Computed values

Within r²SCAN, Sr2Pt2Au (Immm, No. 71) is found to have an imaginary dielectric function ε2 (interband only) at 0.5 eV of 17, an imaginary dielectric function ε2 (interband only) at 0.75 eV of 17, an imaginary dielectric function ε2 (interband only) at 1 eV of 25, an imaginary dielectric function ε2 (interband only) at 1.25 eV of 20, an imaginary dielectric function ε2 (interband only) at 1.5 eV of 16 and an imaginary dielectric function ε2 (interband only) at 2 eV of 11.
Within r²SCAN, Au8InAl2 (C2/m) is found to have an imaginary dielectric function ε2 (interband only) at 3 eV of 9.4 and an imaginary dielectric function ε2 (interband only) at 5 eV of 4.5.